DFT results

Q: What does DFT-HSE06 give for Ba3MnHf2O9 [P-3m1]?
A: The maximum absolute local magnetic moment on Mn (atomic-sphere integration) is 2.69 μ_B.

Q: What does DFT-r2SCAN give for GeSb2Se2Te2 [R-3m] (at a pressure of 1 GPa)?
A: The average volume per atom is 26.4 Å^3/atom.

Task: estimate the DFT-r2SCAN result for IrPd5Al6 [Immm].
Answer: Ir 5d orbital occupancy per atom 8.3, occupied Ir 5d band centre relative to E_F -3.50 eV, Pd 4d orbital occupancy per atom 9.4, occupied Pd 4d band centre relative to E_F -4.19 eV, Al 3p orbital occupancy per atom 2.2 and occupied Al 3p band centre relative to E_F -4.57 eV

Task: estimate the r2SCAN+rVV10 result for La2U2Se9 [Pmma].
Answer: U magnetic moment 2.00 μ_B

Task: estimate the r2SCAN + spin-orbit coupling result for La2ZnSe4 [Fd-3m].
Answer: SO split-off energy 0.35 eV, hole-band spin splitting 0.00 meV, spin-splitting coefficient α_VB 0.00 eV Å, conduction-band spin splitting 0.00 meV and spin-splitting coefficient α for conduction electrons 0.00 eV Å

Q: What does DFT-r2SCAN give for Zr3NbZn2 [P4/mmm]?
A: The CIELAB lightness L* is 77, the redness (a*) is 1, the CIE b* is -3 and the C* is 3.

Q: What does r2SCAN+rVV10 shifted to the HSE06 gap give for RbCuMgTe2 [Cmme]?
A: The static refractive index n(0) is 2.27, the electronic dielectric constant is 5.14, the refractive index at 589 nm is 2.41, the long-wavelength birefringence is 0.050, the Δn at 589 nm is 0.044 and the constringence is 12.

Q: What does r2SCAN+rVV10 give for HfP2Se6 [R3]?
A: The layer exfoliation energy is 15.2 meV Å⁻², the E_exf is 61 meV/atom and the monolayer ionization energy is 6.29 eV.

Task: estimate the DD-RSH-CAM result for half-Heusler lithium zinc phosphide ((111) biaxial strain, ε = -2%).
Answer: theoretical E_g^dir 2.728 eV

Task: estimate the DFT (LDA) result for Co3Ni [P-6m2] ((0001) biaxial strain, ε = +1%).
Answer: average DOS within approximately ±0.2 eV of the Fermi level 0.998 states/eV per atom, average electron speed at the Fermi level 2.937 10⁵ m/s, spin polarisation in the vicinity of the Fermi level -61.45 %, largest single-site spin moment (m_max) 1.535 μ_B, elastic strain energy 3.049 meV/atom and mean in-plane stress σ_∥ (positive = tensile) 4.750 GPa

Q: What does r2SCAN with HSE06 band edges give for Ta2B on β-Ga2O3 (100) (remark: this method failed its lab check)?
A: The n-type SBH is 0.36 eV and the p-type SBH is 3.83 eV.

Task: estimate the DFT-PBEsol result for neutral antisite vanadium on the iridium sublattice (site 2 of 2) in VMoIr6 [P-6m2] (cell size N_atoms = 24).
Answer: average DOS within approximately ±0.4 eV of the Fermi level 0.636 states/eV per atom